We ran r2SCAN on the (100) facet of Sc$_{2}$Ba$_{3}$Te$_{2}$O$_{12}$ in Pn-3m and found that its VBM depth below vacuum is 5.66 eV.

We ran r²SCAN and r²SCAN+rVV10 on ordered CaSe$_{0.8}$S$_{0.2}$ in Immm and found that its ω$_{LO}$,max is 302 cm⁻¹.

We ran r2SCAN on InAlSi$_{2}$O$_{7}$ in C2 and found that its average volume per atom is 10.7 Å^3/atom.

We ran r2SCAN on Ni$_{2}$Co$_{2}$ZrMg in P-4m2 (2 + 2 superlattice) (remark: doubtful) and found that its average volume per atom is 13.4 Å^3/atom.

We ran r2SCAN on neutral v$_{Mg}$ in Mg$_{2}$AsN$_{3}$ in Cmc2$_{1}$ (Mg-rich) and found that its formation energy is 6.28 eV.

We ran r2SCAN on YCoGe2 in Immm and found that its mean Bader effective charge Q$_{B}$ of Y is 1.68 e, its mean Bader effective charge Q$_{B}$ of Co is -0.57 e and its mean Bader effective charge Q$_{B}$ of Ge is -0.56 e.

When Co$_{Rh}$ (next to 8 Al and 6 Rh) in Al$_{3}$CuRh$_{4}$ in Pmmm (1 in 16) is calculated with BEEF-vdW, the density of states N(E) averaged over approximately E$_{F}$ ± 0.4 eV is 0.420 states/eV per atom.

We ran r²SCAN+U on CrIn$_{2}$MgF$_{6}$ in I4/mmm and found that its magnetic moment per atom is 0.40 μ_B/atom.

When Al$_{3}$IrCo$_{2}$ in P4/mmm is calculated with r2SCAN (remark: metallic, and in good metals electrons carry most of the heat), the B/G ratio is 1.52, the longitudinal sound velocity is 6.56 km/s, the shear-wave speed c$_{s}$ is 3.88 km/s, the Debye velocity is 4.30 km/s, the Debye temperature θ$_{D}$ is 557 K and the lower limit of lattice thermal conductivity is 1.5 W m⁻¹ K⁻¹.

When GdPo (gadolinium polonide) in P-6m2 is calculated with r²SCAN+rVV10, the width of the photon-energy range with hyperbolic dispersion is 0.00 eV and the mean interband ε″ (800–2500 nm) is 6.5.

When v$_{Ba}$ in hexagonal perovskite Ta$_{4}$Ba$_{5}$O$_{15}$ (site 1a at 0 0 0) is calculated with r²SCAN with HSE06 band edges, the number of unpaired electrons in the -1 charge state is 1 and the number of unpaired electrons in the -2 charge state is 0.00.

When electron carriers in alpha-sodium disulfide is calculated with HSE06 + SOC, the S (600 K, doping 1e+18 cm⁻³) is -616 uV/K, the S (600 K, doping 1e+19 cm⁻³) is -419 uV/K, the S (600 K, doping 1e+20 cm⁻³) is -238 uV/K and the S (600 K, doping 1e+21 cm⁻³) is -114 uV/K.

We ran r²SCAN+rVV10 on Cs2LiGdBr6 in Fm-3m and found that its paramagnetic Curie temperature θ$_{p}$ is -0.62 K.

When Mn2Pd8Te in C2/m is calculated with r2SCAN, the shear modulus is 41.5 GPa, the E-modulus is 114 GPa, the Poisson ratio is 0.37, the ρ$_{calc}$ is 10.6 g/cc, the incompressibility K is 149 GPa and the elastic anisotropy (universal index) is 1.5.

We ran r2SCAN on ScTaPt6 in P4/mmm and found that its electron occupation of the 3d subshell per scandium atom is 1.8, its occupied Sc 3d band centre relative to E$_{F}$ is -3.89 eV, its electron occupation of the 5d subshell per tantalum atom is 3.7, its occupied Ta 5d band centre relative to E$_{F}$ is -4.72 eV, its electron occupation of the 5d subshell per platinum atom is 9.0 and its occupied Pt 5d band centre relative to E$_{F}$ is -4.28 eV.

We ran HSE06 + SOC on Ga$_{2}$Th in I4$_{1}$/amd and found that its 300 K conductivity-to-relaxation-time ratio (undoped) is 9.9 ×10¹⁸ per Ω m s, its 600 K conductivity-to-relaxation-time ratio (undoped) is 29 ×10¹⁸ per Ω m s and its 900 K conductivity-to-relaxation-time ratio (undoped) is 55 ×10¹⁸ per Ω m s.

When Pb$_{3}$P$_{4}$ in P-43m is calculated with HSE06, the calculated band gap is 0.50 eV.

We ran r2SCAN on ScHfZrRh in P4mm and found that its plasma frequency is 3.84 eV, its rms Fermi velocity ⟨v_F²⟩^(1/2) is 3.83 ×10⁵ m/s, its resistivity–mean free path product (ρλ) is 13.5 ×10⁻¹⁶ Ω m², its plasma frequency along the direction where it is lowest is 3.21 eV, its largest principal plasma frequency is 4.12 eV and its product of resistivity and electron mean free path along the most favourable axis is 12.1 ×10⁻¹⁶ Ω m².

We ran PET-OMAD-S (machine-learned potential) on In2Ga2As3Sb in P3m1 and found that its frequency of the lowest Γ-point optical mode (negative values denote imaginary frequencies) is 29.19 cm⁻¹.

When the (110) facet of AlV$_{6}$Ge in P4/mmm is calculated with r2SCAN, the surface formation energy is 2.28 J m-2.

We ran HSE06 on Ag$_{K}$ in AgK$_{2}$SbS$_{4}$ in Pnn2 (site 2a at 0 0 0) (remark: further charges may be stable) and found that its (0/-2) charge transition level above the VBM is 1.93 eV and its (0/-2) charge transition level below the CBM is 0.27 eV.

We ran HSE06 on Pb$_{3}$SrNaB$_{3}$N$_{6}$ in R-3m and found that its bulk modulus B is 80 GPa.

We ran r²SCAN+rVV10 on GdKSiSe$_{4}$ in P2$_{1}$ and found that its nearest-neighbour bond length d(Si–Se) is 2.24 Å, its nearest-neighbour bond length d(Gd–Se) is 2.92 Å and its nearest-neighbour bond length d(K–Se) is 3.29 Å.

We ran r2SCAN on Rh$_{2}$La$_{2}$Sr in C2/m and found that its lightness (L*) is 73, its CIE a* is 2, its b* coordinate in CIELAB colour space is -2 and its chroma C* is 3.